1. Mn4LiP3 in I-4m2: r2SCAN+rVV10 spin polarisation of a current along its best direction 0.0 %, largest altermagnetic splitting 0.00 eV, mean altermagnetic splitting 0.000 eV, lead of the best altermagnetic order over the best other -15.4 meV per magnetic atom
2. CoCu2Br4 in I-42m: r2SCAN+U+rVV10 spin polarisation of a current along its best direction 0.0 %, largest altermagnetic splitting 0.00 eV, mean altermagnetic splitting 0.000 eV